At the r2SCAN+U level, trigonal Cr1 F6 K1 Li2 in #162 shows a net spin moment of 0.30 μB per atom.
At the r2SCAN level, MoO2Cl2·H2O in P21/m shows a net spin moment of 0.00 μB per atom.